Simulation summary

orthorhombic HfTi$_{2}$Os$_{3}$Al$_{6}$ in #44 by PET-OMat-S (machine-learned potential) => volume of the conventional unit cell 362.9 Å³, number of formula units Z 2